Simulation summary

crystal & symmetry & theory & remark & result \\
\hline
orthorhombic Ni$_8$CuF$_{24}$ & Pmmm, orthorhombic & r2SCAN & - & total spin moment 9.00 μB/formula unit \\
trigonal NbZnF$_6$ & P312, trigonal & r2SCAN & - & net magnetic moment 0.00 μB per formula unit \\
tetragonal MnAuCuGeSe$_4$ & I$\bar{4}$, tetragonal & PBEsol & another spin order may be lower & net moment per formula unit 4.68 μB \\
monoclinic In$_4$NiEu & P2$_1$/m, monoclinic & PBE+U & - & magnetic moment 0.00 μB/formula unit \\
Rb2B3C13 & P6/mmm & r2SCAN & - & net magnetic moment 0.00 μB per formula unit \\
orthorhombic VK$_2$O$_2$S & Cmcm, orthorhombic & r2SCAN+rVV10 & the magnetic order is undecided & net magnetic moment 1.00 μB per formula unit \\
Sr2RuSnO6 & P4/mcc & PBE & another spin order may be lower & magnetic moment 2.06 μB/formula unit \\
Ni5Co2Pt4 & Cm & PBEsol & another spin order may be lower & net moment per formula unit 8.41 μB \\
cubic Sn$_2$FeLa$_6$ & Fm$\bar{3}$m, cubic & r2SCAN & - & magnetic moment per formula unit 0.00 μB \\
tetragonal barium hydride fluoride & P4$_2$/mmc, tetragonal & r2SCAN & - & total magnetic moment per formula unit 0.00 μB \\
trigonal Cu$_2$ErP$_2$ & P$\bar{3}$m1, trigonal & r2SCAN & 4f moments left out & net moment 0.00 μB/formula unit \\
tetragonal Nb$_2$Sr$_2$O$_5$ & P4/mmm, tetragonal & r2SCAN & - & magnetic moment 0.00 μB per formula unit \\
ZnBe7O8 & P-42m & r2SCAN & - & total spin moment 0.00 μB per formula unit \\
monoclinic GdLi$_2$SiN$_3$ & C2/m, monoclinic & r2SCAN+rVV10 & - & total spin moment 0.00 μB/formula unit \\
tetragonal AuNiCr$_2$ & P4/mmm, tetragonal & vdW-DF & - & net moment 0.00 μB/formula unit \\
tetragonal copper cobalt tin sulfide & I$\bar{4}$2m, tetragonal & revPBE+D3 & D3 may have made this false; in its own antiferromagnetic order & total spin moment 0.00 μB per formula unit \\